| Formula | Symmetry | Functional | Remark | Magnetic moment [μB per formula unit] |
|---|---|---|---|---|
| TlAg3S2 | P-3m1 | r²SCAN | - | 0.00 |
| NpGa2 | P6/mmm | HSE12s | other calculations of this phase find no net moment | 4.48 |
| InTaN2 | Ima2 | r²SCAN | - | 0.00 |
| manganese(II) fluorosulfate | P-3 | HSE06+D3(BJ) | other calculations of this phase find no net moment | 5.00 |